Calculated properties

rhombohedral LuSc5Au6Sb8 (R3m); r2SCAN+rVV10; volume of the unit cell (hexagonal axes): 1443 Å³; number of formula units Z: 3